HSE06+D3 predicts that CrMoCl6 [Fdd2, No. 43] has a total moment μ_tot of 6.0 μB per formula unit.

HSE06 hybrid DFT predicts that GaAl4N5 [P3m1] has a magnetic moment of 0.00 μB per formula unit.

HSE06 hybrid DFT gives In5MnPt6 [Immm, No. 71] (remark: another spin order may be lower) a net magnetic moment of 4.78 μB per formula unit.

r2SCAN meta-GGA gives Ba2Mn2SnAs4 [Ibam, No. 72] a magnetic moment of 0.00 μB per formula unit.

r2SCAN+rVV10 gives LiRu2Cu [P-3m1, No. 164] a total magnetic moment per formula unit of 0.00 μB.

r2SCAN meta-GGA gives Y2Ni4Ga3Ge [P-4m2] a magnetic moment of 0.70 μB per formula unit.

r2SCAN+U gives K2UCl4F2 [P-1, No. 2] a total moment μ_tot of 2.00 μB per formula unit.

r2SCAN+rVV10 predicts that KBiP2Se6 [Pc, No. 7] has a magnetic moment of 0.00 μB/formula unit.

r2SCAN meta-GGA predicts that Co8Ni5 [R-3m, No. 166] has a total spin moment of 18.89 μB per formula unit.

r2SCAN meta-GGA predicts that KAuSe2 [P4/mbm, No. 127] has a magnetic moment per formula unit of 0.00 μB.

r2SCAN meta-GGA predicts that BeV2O6 [C2, No. 5] has a total moment μ_tot of 0.00 μB per formula unit.

DFT (PBEsol) gives BaMoPO6 [P-31c, No. 163] (remark: another spin order may be lower) a net moment per formula unit of 0.99 μB.